First-principles data

| formula | space group | theory | shear elastic modulus [GPa] | Young's modulus [GPa] | Poisson's ratio | mass density [g/cm3] | bulk modulus of elasticity [GPa] | universal elastic anisotropy index |
|---|---|---|---|---|---|---|---|---|
| Ca2InAlO5 | Cmc21 | r2SCAN | 62.6 | 156 | 0.25 | 4.61 | 83.7 | 1.8 |